DFT results

formula  symmetry  theory  remark  result
Sr4Sn4O11  Pm  r²SCAN + spin-orbit coupling  The undoped crystal's own electrons and holes change the coefficient by 10 μV/K or more up to 10¹⁹ per cm³ at 600 K and up to 10²⁰ at 900 K, and the second set's often at heavier doping and lower temperature too. Those values, of which some even have their sign reversed, hang on the gap, and on giving electrons and holes the same relaxation time. r2SCAN usually makes a gap too narrow. HSE06 gives these bands a gap of 0.64 eV  intrinsic electrical conductivity in the most conductive direction divided by the relaxation time at 300 K 0.0059 ×10¹⁸ per Ω m s; intrinsic electrical conductivity in the most conductive direction divided by the relaxation time at 600 K 0.30 ×10¹⁸ per Ω m s; intrinsic electrical conductivity in the most conductive direction divided by the relaxation time at 900 K 1.3 ×10¹⁸ per Ω m s; undoped conductivity-to-relaxation-time ratio in the second most conductive principal direction at 300 K 0.0040 ×10¹⁸ per Ω m s; undoped conductivity-to-relaxation-time ratio in the second most conductive principal direction at 600 K 0.21 ×10¹⁸ per Ω m s; undoped conductivity-to-relaxation-time ratio in the second most conductive principal direction at 900 K 0.99 ×10¹⁸ per Ω m s
NbRuP  Pnma  r²SCAN + spin-orbit coupling  The undoped crystal's own electrons and holes change the coefficient by 10 μV/K or more up to 10²¹ per cm³ at 300 K, up to 10²¹ at 600 K and up to 10²¹ at 900 K, and the second set's often at heavier doping and lower temperature too. Those values, of which some even have their sign reversed, hang on the overlap, and on giving electrons and holes the same relaxation time. r2SCAN can close a real gap. HSE06 gives these bands no gap  undoped electrical conductivity over relaxation time along the c axis at 300 K 45 ×10¹⁸ per Ω m s; undoped electrical conductivity over relaxation time along the c axis at 600 K 48 ×10¹⁸ per Ω m s; undoped electrical conductivity over relaxation time along the c axis at 900 K 53 ×10¹⁸ per Ω m s
matlockite-type bismuth oxyiodide  -  r²SCAN + spin-orbit coupling  -  σaa/τ at zero doping and T = 900 K 0.0024 ×10¹⁸ per Ω m s; undoped electrical conductivity over relaxation time along the c axis at 900 K 0.00011 ×10¹⁸ per Ω m s
Sr2Bi3  Pnna  r²SCAN + spin-orbit coupling  The undoped crystal's own electrons and holes change the coefficient by 10 μV/K or more up to 10²¹ per cm³ at 300 K, up to 10²¹ at 600 K and up to 10²¹ at 900 K, and the second set's often at heavier doping and lower temperature too. Those values, of which some even have their sign reversed, hang on the overlap, and on giving electrons and holes the same relaxation time. r2SCAN can close a real gap. HSE06 gives these bands no gap  undoped electrical conductivity over relaxation time along the c axis at 300 K 160 ×10¹⁸ per Ω m s; undoped electrical conductivity over relaxation time along the c axis at 600 K 160 ×10¹⁸ per Ω m s; undoped electrical conductivity over relaxation time along the c axis at 900 K 160 ×10¹⁸ per Ω m s